Calculated properties

N3NaSi2 (Cmc21) | PET-OMat, on slabs that it relaxed and DFT didn't | mean surface energy of the equilibrium shape, from slabs that a learned potential alone relaxed 1.63 J/m² | share of the equilibrium shape on its main form of face, from slabs that a learned potential alone relaxed 54 % | flatness of the equilibrium shape, from slabs that a learned potential alone relaxed 1.591 | elongation of the equilibrium shape, from slabs that a learned potential alone relaxed 1.03 | sphericity of the equilibrium shape, from slabs that a learned potential alone relaxed 0.88